r2SCAN meta-GGA gives GaAl2As2P in Cm an energy of formation of -0.60 eV per atom.
DFT-LDA gives V2AgO6 in P-1 (remark: doubtful: it includes the strain energy of another functional's geometry) an energy of formation of -2.11 eV per atom.
r2SCAN meta-GGA gives YLuH4 in P4/nmm (2/2 SL) an energy of formation of -0.78 eV per atom.
r2SCAN meta-GGA predicts that Sc4NiZnAlGa in R3m has an energy of formation of -0.52 eV per atom.
r2SCAN meta-GGA predicts that La2NiCd4Ge2 in I4/mmm has an energy of formation of -0.45 eV per atom.
r2SCAN meta-GGA gives Ba4SrO5 in R-3m an energy of formation of -2.79 eV per atom.
r2SCAN meta-GGA gives Zr8O3N2 in C2/m an energy of formation of -1.93 eV per atom.
r2SCAN meta-GGA gives a randomly substituted solid solution of Cu0.125Ag0.875GaS2 in I-42d an energy of formation of -0.64 eV per atom.
WC predicts that Pt2CuAl4 in P4/mmm (remark: doubtful: it includes the strain energy of another functional's geometry) has an energy of formation of -0.75 eV per atom.
DFT (PBEsol) gives Li3PSe3S in Cm an energy of formation of -0.80 eV per atom.
r2SCAN+rVV10 predicts that Na4Y3SbTe8 in R-3m has an energy of formation of -1.31 eV per atom.
r2SCAN meta-GGA gives ScMo2O6 in P2_1/c an energy of formation of -2.58 eV per atom.
r2SCAN meta-GGA predicts that La4Zn in I4/mmm has an energy of formation of -0.16 eV per atom.
PET-MAD-S 1.6 (machine-learned potential) predicts that VRu3 in P63/mmc has an energy of formation of -0.15 eV per atom.
r2SCAN+rVV10 predicts that Ca5Bi2Sb2 in Cmce has an energy of formation of -1.09 eV per atom.
r2SCAN meta-GGA predicts that CaY2Au2AgIn3 in Imm2 has an energy of formation of -0.74 eV per atom.
r2SCAN meta-GGA predicts that CaMg4Ag2 in Cmmm has an energy of formation of -0.14 eV per atom.
r2SCAN meta-GGA predicts that UAu2Si2 in I4/mmm has an energy of formation of -0.39 eV per atom.
r2SCAN meta-GGA predicts that TaWZn4 in F-43m has an energy of formation of -0.07 eV per atom.
r2SCAN meta-GGA predicts that NdHfSi4C2N5 in Cc has an energy of formation of -1.18 eV per atom.
r2SCAN meta-GGA gives PtSc2ZrO6 in Cmmm an energy of formation of -3.03 eV per atom.
DFT (PBEsol) predicts that ScInGa2Al3N7 in Cm has an energy of formation of -1.01 eV per atom.
DFT (PBEsol) predicts that SrPtGe2 in R-3m has an energy of formation of -0.73 eV per atom.
r2SCAN+U gives CoFeF6 in P-1 an energy of formation of -2.38 eV per atom.